Ba2WS5 in I4mm, No. 107, T = 300 K by r2SCAN+rVV10 → single-grain lattice thermal conductivity κ_l (a axis, 100 nm grain) 0.86 W m⁻¹ K⁻¹, single-grain lattice thermal conductivity κ_l (b axis, 100 nm grain) 0.86 W m⁻¹ K⁻¹, intragrain lattice thermal conductivity along c for a grain size of 100 nm 0.71 W m⁻¹ K⁻¹